Calculated properties

Li<sub>3</sub>Sc in Pm-3m; PET-OMat-S (machine-learned potential); unit cell volume: 85.09 Å³; number of atoms in the cell: 4
ScGa2AlSb4 in C2/m; MACE-MPA-0 (machine-learned potential); unit cell volume: 391.3 Å³; number of atoms in the cell: 16; volume per atom: 24.46 Å³
Sc<sub>5</sub>Pt<sub>2</sub>Bi in I4/mcm; DFT (r2SCAN); unit cell volume: 692.8 Å³; number of formula units Z: 4
BaAgP in P63/mmc; DFT (LDA); unit cell volume: 146.4 Å³; number of atoms in the cell: 6
FeB4 in P63/mmc; DFT (r2SCAN); unit cell volume (Z = 2): 71.50 Å³; volume per atom: 7.150 Å³
TiTa<sub>2</sub>Mo in P4/mmm; EAM (force field); unit cell volume: 68.98 Å³; number of formula units Z: 1
RbScTi2O6 in Cmcm; DFT (r2SCAN); unit cell volume: 578.8 Å³; number of atoms in the cell: 40; volume per atom: 14.47 Å³
Li<sub>2</sub>HgSnSe<sub>4</sub> in I-42m; DFT (r2SCAN); unit cell volume (16 atoms): 420.0 Å³
fcc Ar; r2SCAN+D3(BJ); unit cell volume (4 atoms): 148.6 Å³
Pd<sub>3</sub>NiSi<sub>2</sub> in P-4m2; DFT-PBEsol; unit cell volume (6 atoms): 86.30 Å³
Y<sub>2</sub>Ni<sub>2</sub>Te in P-6m2; SevenNet-0 (machine-learned potential); unit cell volume: 112.1 Å³; number of formula units Z: 1; volume per atom: 22.43 Å³
GeS<sub>2</sub> in Pna2<sub>1</sub>; DFT (r2SCAN); unit cell volume (Z = 4): 287.6 Å³
Hf<sub>2</sub>Co<sub>3</sub>Si in P6<sub>3</sub>/mmc; hybrid DFT (HSE06); unit cell volume (Z = 2): 159.9 Å³; volume per atom: 13.33 Å³
Fe3Co2Al in P4/mmm; MACE-MPA-0 (machine-learned potential); unit cell volume (6 atoms): 71.36 Å³; volume per atom: 11.89 Å³
Cs2SiTe3 in C2/m; DFT (r2SCAN); unit cell volume: 1107 Å³; number of atoms in the cell: 24
BaPt<sub>4</sub>Mg in F-43m; DFT (r2SCAN); unit cell volume: 464.6 Å³; number of atoms in the cell: 24
Pb2ScHf6N6 in R-3m; DFT (r2SCAN); unit cell volume (hexagonal axes): 669.1 Å³; number of formula units Z: 3; volume per atom: 14.87 Å³
NaLiO<sub>2</sub> in P-6m2; DFT-PBEsol; unit cell volume: 43.55 Å³; number of atoms in the cell: 4
ScRuGe in P-62m; DFT (r2SCAN); unit cell volume (9 atoms): 144.9 Å³
RePd<sub>2</sub> in P-3m1; r2SCAN+rVV10; unit cell volume (Z = 1): 43.56 Å³; volume per atom: 14.52 Å³
Tl2GeS in I-42d; DFT (LDA); unit cell volume (16 atoms): 464.0 Å³; volume per atom: 29.00 Å³
IF3 in Cmc21; rev-vdW-DF2 (remark: doubtful); unit cell volume (Z = 4): 285.1 Å³
NaLaCd<sub>2</sub>Te<sub>2</sub>S<sub>2</sub> in R-3m; r2SCAN+rVV10; unit cell volume (hexagonal axes): 726.0 Å³; number of atoms in the cell: 24
zinc-blende SiGe in F-43m; WC; unit cell volume: 171.5 Å³; number of formula units Z: 4; volume per atom: 21.43 Å³